1. tetragonal La2MgAg4Zn3 (#115): r2SCAN Mg quadrupolar coupling magnitude 3.65 MHz, maximum magnesium nuclear quadrupole resonance (NQR) frequency 1.10 MHz
2. tetragonal Nb2CrRh9 (#123): r2SCAN density of electronic states at ε_F 0.69 per eV per atom
3. CuGeO3, neutral O-site vacancy (V_O) (site 2 of 3) in a sheet, 30 atoms/cell: r2SCAN (remark: not the ground state) net spin magnetisation per cell 6 μ_B, largest local spin magnetic moment μ_spin 0.687 μ_B
4. tetragonal Mg3In13 (#123): r2SCAN K_0 44 GPa